Calculated properties

| formula | space group | functional | result |
|---|---|---|---|
| Hf2Zr2Al3 | No. 191 | DFT (LDA) | cell volume V (7 atoms) 129.0 Å³ |
| ordered MnCoGe0.5Si0.5 | No. 26 | DFT (r2SCAN) | volume of the unit cell (12 atoms) 149.9 Å³ |
| Nb4TaC5 | I4/m | PET-OMAD-S (machine-learned potential) | unit cell volume (20 atoms) 220.3 Å³; volume per atom 11.01 Å³ |
| KLaHfO4 | No. 129 | DFT-PBEsol | unit cell volume (Z = 2) 216.0 Å³ |